Calculated properties

Task: estimate the GLLB-SC result for calcium magnesium phosphide (CaMg2P2) (P-3m1, trigonal).
Answer: effective mass of electrons 0.44 m_e

Q: What does r²SCAN give for Ba2Ru3O9(OH) (P212121)?
A: The effective mass of electrons is 1.80 m_e.

Task: estimate the r2SCAN+rVV10 result for BrCl2Cs2IPb (I4mm, tetragonal).
Answer: effective mass of electrons 0.41 m_e

Q: What does r2SCAN+rVV10 give for cesium silver scandium iodide (Cs2AgScI6) (Fm-3m, cubic)?
A: The effective mass of electrons is 1.70 m_e.

Task: estimate the r²SCAN result for thallium lead cadmium fluoride (Tl3PbCd2F9) (P-3m1, trigonal).
Answer: effective mass of electrons 1.10 m_e

Task: estimate the r²SCAN result for RbInMo2O8 (P-3m1).
Answer: effective mass of electrons 4.70 m_e

Task: estimate the r²SCAN result for magnesium tin zinc oxide (Mg3Sn2ZnO6) (P4mm, tetragonal) (under 3 GPa pressure).
Answer: effective mass of electrons 0.32 m_e

Q: What does r2SCAN+U+rVV10 give for K2MoI4Cl2 (C2/m)?
A: The effective mass of electrons is 1.90 m_e.

Q: What does r2SCAN+U give for O7RaSi2V (I4/mmm, tetragonal)?
A: The effective mass of electrons is 22.00 m_e.

Task: estimate the LDA result for Cd4MgSSe4 (R3m, rhombohedral).
Answer: effective mass of electrons 0.07 m_e

Task: estimate the r2SCAN+rVV10 result for Ge4S6Si (Cc, monoclinic).
Answer: effective mass of electrons 1.10 m_e

Task: estimate the HLE16 result for GaHNaP (P63mc, hexagonal).
Answer: effective mass of electrons 0.20 m_e

Q: What does r2SCAN+U give for CrVO4 (chromium vanadate) (Imma, orthorhombic)?
A: The effective mass of electrons is 1.80 m_e.

Q: What does r²SCAN give for BaHAsO4·H2O (Pbca)?
A: The effective mass of electrons is 0.51 m_e.

Task: estimate the r2SCAN+rVV10 result for CF5NS2 (P-1, triclinic).
Answer: effective mass of electrons 7.00 m_e

Task: estimate the r2SCAN+rVV10 result for SiSeS (P21/c).
Answer: effective mass of electrons 0.85 m_e